DFT results

rev-vdW-DF2 run on Hf2Ti2SnS10 (C2/m), +1.6% biaxial strain in the (100) plane finished: calculated Eg (direct) = 0.641 eV
evGW0@PBEsol run on Cd3Hg5O8 (P1, triclinic), at 2 GPa finished: calculated Eg (direct) = 1.396 eV
HSE12s run on In2Te5 (diindium pentatelluride) (I4/m, tetragonal), -4.5% biaxial strain in the (001) plane, other dimensions held finished: calculated Eg (direct) = 1.394 eV, strain energy per atom = 18.18 meV per atom, average of the two in-plane principal stresses (tension taken as positive) = -2.220 GPa
WC run on BiK4Na2P (P-6m2, hexagonal) (remark: doubtful: the gap is so narrow that the bands may be crossed or inverted) finished: calculated Eg (direct) = 0.079 eV